Simulation summary

cubic Co2MnSn (110)/tetragonal AgAlSe2 (101) Schottky contact by r²SCAN+rVV10 with HSE06 band edges (remark: this method failed a lab check: a barrier's change between two metals on one substrate) → electron barrier height 0.82 eV, hole barrier height 1.49 eV
1L GaTe on a VTe2 electrode by r²SCAN+rVV10 with HSE06 band edges (remark: this method failed a lab check: a barrier's change between two contacts, against spectra) → electron barrier height 1.214 eV, hole barrier height 0.908 eV
cubic ZrMo2 (100)/trigonal CaI2 (0001) Schottky contact by r²SCAN+rVV10 with HSE06 band edges (remark: this method failed a lab check: a barrier's change between two metals on one substrate) → electron barrier height 0.67 eV, hole barrier height 3.61 eV
TiNi3 on top of GaAs (110) by r²SCAN with HSE06 band edges (remark: this method failed its lab check) → electron barrier height 0.53 eV, hole barrier height 0.70 eV
Fm-3m NbN(100) on R-3m RbSmSe2(10-14) by r²SCAN+rVV10 with HSE06 band edges (remark: this method failed a lab check: a barrier's change between two metals on one substrate; 4f levels left out) → electron barrier height 0.519 eV, hole barrier height 1.99 eV
Ni5Ga3 on top of 3C-SiC (001) by r²SCAN with HSE06 band edges (remark: this method failed its lab check) → electron barrier height 0.73 eV, hole barrier height 1.49 eV
Y2C on AlN(0001) by r²SCAN with HSE06 band edges (remark: this method failed its lab check) → electron barrier height 2.97 eV, hole barrier height 2.64 eV
Fm-3m TaN(100) on P63/mmc BaAgSb(10-10) by r²SCAN+rVV10 with HSE06 band edges (remark: this method failed a lab check: a barrier's change between two metals on one substrate) → electron barrier height 0.138 eV, hole barrier height 0.217 eV
cubic Fe (110)/orthorhombic LaInO3 (001) Schottky contact, coincidence cell 2 by r²SCAN+rVV10 with HSE06 band edges (remark: this method failed a lab check: a barrier's change between two metals on one substrate) → electron barrier height 0.608 eV, hole barrier height 3.74 eV
1L SnSe2 on a Ti (10-10) electrode by r²SCAN+rVV10 with HSE06 band edges (remark: the sheet didn't stay whole; this method failed a lab check: a barrier's change between two contacts, against spectra) → electron barrier height 0.524 eV, hole barrier height 0.911 eV
1L ZrSe2 on a HfTe2 electrode by r²SCAN+rVV10 with HSE06 band edges (remark: this method failed a lab check: a barrier's change between two contacts, against spectra) → electron barrier height 0.241 eV, hole barrier height 0.801 eV
Cr3Si on Si(001) by r²SCAN with HSE06 band edges (remark: this method failed its lab check) → electron barrier height 0.55 eV, hole barrier height 0.57 eV